According to HSE06, the lead magnesium tin oxide PbMg<sub>2</sub>SnO<sub>6</sub> [R-3] has a calculated direct gap E<sub>g</sub>^dir of 3.21 eV.
At the the Bethe-Salpeter equation (on r2SCAN's bands) level, the scandium rhodium oxide ScRhO<sub>3</sub> [R-3] shows a BSE binding energy of the lowest singlet exciton of 1.027 eV, an offset of the lowest optically bright exciton above S<sub>1</sub> of 131 meV, a first bright exciton's total oscillator strength of 0.16 per nm³, a polarization-maximized oscillator strength of the lowest bright excitonic transition of 0.2 per nm³ and an E(S<sub>1</sub>) − E(T<sub>1</sub>) of 436.1 meV.
According to PBEsol, the yttrium scandium nitride YSc<sub>4</sub>N<sub>5</sub> [R-3m] (-3% biaxial strain in the (0001) plane) has an out-of-plane strain ε<sub>⊥</sub> for the (0001) orientation of 1.437 %.
At the r2SCAN level, FeMoF6 [R-3] shows a heat of formation of -2.65 eV atom⁻¹.